Calculated properties

## potassium auride (KAu) [No. 225]
DFT-HSE06 results
net magnetic moment: 0.00 μB/formula unit

## Pd2Co2Ni2Ge3 [Amm2]
DFT-r2SCAN results
remark: another spin order may be lower
net magnetic moment: 2.54 μB/formula unit

## CrFeRh2 [No. 139]
rVV10 results
remark: doubtful; other calculations of this phase find no net moment
magnetic moment: 0.99 μB/formula unit

## CsVBr3 [P63/mmc]
LDA+U results
remark: other calculations of this phase find no net moment
magnetic moment per formula unit: 3.0 μB

## K2ZnSi2O6 [No. 20]
r²SCAN+rVV10 results
total spin moment: 0.00 μB/formula unit

## AcPd2Ga3 [No. 191]
DFT-r2SCAN results
magnetic moment: 0.00 μB per formula unit

## Rh5B2 [No. 15]
DFT-r2SCAN results
magnetic moment: 0.00 μB per formula unit

## TaCrNb2C4 [No. 12]
MS1 results
remark: another spin order may be lower
magnetic moment: 1.86 μB per formula unit

## Sr3FeNb2O9 [No. 164]
vdW-DF results
remark: another spin order may be lower
total magnetic moment per formula unit: 4.00 μB

## YNi3Ga2 [No. 191]
DFT-PBE results
magnetic moment: 0.00 μB/formula unit

## LaZn3P3 [P63/mmc]
DFT-PBE results
magnetic moment: 0.00 μB/formula unit

## CaTl2Bi2Se2 [No. 166]
r²SCAN+rVV10 results
net magnetic moment: 0.00 μB/formula unit

## Li3Ti5Ir3Pt2Sn5 [No. 119]
r²SCAN+rVV10 results
magnetic moment per formula unit: 0.00 μB

## diiron silicide (Fe2Si) [No. 189]
r²SCAN+rVV10 results
net moment per formula unit: 4.30 μB

## LuCuSi [No. 194]
DFT-r2SCAN results
total spin moment per formula unit: 0.00 μB

## TaFe2 [No. 194]
DFT-r2SCAN results
total magnetic moment per formula unit: 4.3 μB